* MnPd6In in #123, neutral manganese-site vacancy, supercell of 32 atoms: MGGAC D(E) averaged from about 0.4 eV below to about 0.4 eV above EF 0.770 states/eV per atom, near-EF spin polarization -14.12 %, total spin moment ms of the cell 16.23 μB, maximum local spin moment 4.193 μB
* ZrTaAg in #129: SOGGA11 D(E) averaged from about 0.4 eV below to about 0.4 eV above EF 0.870 states/eV per atom
* W2MoCrN4 in P-62m: r2SCAN (remark: doubtful) D(E) averaged from about 0.4 eV below to about 0.4 eV above EF 0.414 states/eV per atom, near-EF spin polarization 31.52 %, maximum local spin moment 1.890 μB
* La5Si3O in #193, boron substituting for oxygen, 1 of 4 replaced: BLYP D(E) averaged from about 0.4 eV below to about 0.4 eV above EF 0.730 states/eV per atom
* CaHfCu4Al2 in #187, titanium substituting for hafnium, 1 of 4 replaced: HSE06 D(E) averaged from about 0.4 eV below to about 0.4 eV above EF 0.338 states/eV per atom
* CaMn4Al8 in #71, neutral calcium on the aluminum site (12-fold site), supercell of 26 atoms: PBEsol (remark: doubtful: it relaxed to a cell whose proportions differ from the given one's by over 8%) D(E) averaged from about 0.4 eV below to about 0.4 eV above EF 0.761 states/eV per atom, near-EF spin polarization -1.05 %, total spin moment ms of the cell 0.531 μB, maximum local spin moment 0.916 μB
* CrNi2Al3 in P4/mmm: LDA (remark: not the ground state) D(E) averaged from about 0.4 eV below to about 0.4 eV above EF 0.670 states/eV per atom, maximum local spin moment 1.688 μB
* PtSi2 in #225, aluminum substituting for platinum, 1 of 16 replaced: r2SCAN D(E) averaged from about 0.4 eV below to about 0.4 eV above EF 0.266 states/eV per atom
* MoMnGaC in #186, neutral molybdenum on the gallium site, supercell of 32 atoms: MS-PBEl D(E) averaged from about 0.4 eV below to about 0.4 eV above EF 0.527 states/eV per atom, near-EF spin polarization -9.66 %, total spin moment ms of the cell 17.65 μB, maximum local spin moment 2.556 μB
* InPd in #221: TPSS (remark: doubtful) D(E) averaged from about 0.4 eV below to about 0.4 eV above EF 0.369 states/eV per atom
* Ta2MnPd9 in #139, I4/mmm ordering, 56% unlike pairs: PBEsol D(E) averaged from about 0.4 eV below to about 0.4 eV above EF 0.469 states/eV per atom, near-EF spin polarization 0.63 %, maximum local spin moment 4.195 μB, energy relative to the ordered P4/mmm structure -8.348 meV/atom
* TiV2Se6, neutral Ti-on-V antisite in a sheet, 27-atom cell: PBEsol D(E) averaged from about 0.4 eV below to about 0.4 eV above EF 0.517 states/eV per atom, near-EF spin polarization 9.57 %, maximum local spin moment 0.764 μB
* Sc3HfCu2 in P4/mmm, neutral Sc vacancy (8-fold site), 24-atom cell: HSE06 D(E) averaged from about 0.4 eV below to about 0.4 eV above EF 0.729 states/eV per atom
* Ti4Mn3Fe in #123: mBEEF D(E) averaged from about 0.4 eV below to about 0.4 eV above EF 1.089 states/eV per atom
* Pt2B in #123: HSE06 D(E) averaged from about 0.4 eV below to about 0.4 eV above EF 0.224 states/eV per atom, Voigt–Reuss–Hill shear modulus 79.79 GPa, aggregate Young's modulus Y (VRH) 218.7 GPa, maximum phonon frequency at Γ (simulation cell) 278.6 cm^-1, VRH Poisson's ratio 0.370
* SrScAu2Zn2 in #12: r2SCAN D(E) averaged from about 0.4 eV below to about 0.4 eV above EF 0.675 states/eV per atom, Voigt–Reuss–Hill shear modulus 18.58 GPa, aggregate Young's modulus Y (VRH) 51.18 GPa, VRH Poisson's ratio 0.377, polycrystalline longitudinal elastic wave velocity vl 3.337 km s⁻¹, transverse elastic wave velocity in the polycrystal 1.482 km s⁻¹